Compound & Space group & Theory & Remark & Result \\
\hline
B4 Ra1 S7 & Pmn2$_1$ & r2SCAN & - & convex hull distance ΔE$_{hull}$ 23 meV per atom; cohesive energy of the solid 4.75 eV/atom; ρ 3.98 g/cm^3; formation energy with SOC -0.845 eV/atom \\
Cs2 Hf1 Tb2 Te6 & C2/m & r2SCAN+rVV10 & 4f levels left out & convex hull distance ΔE$_{hull}$ 17 meV per atom; ρ 5.77 g/cm^3; formation energy with SOC -1.452 eV/atom \\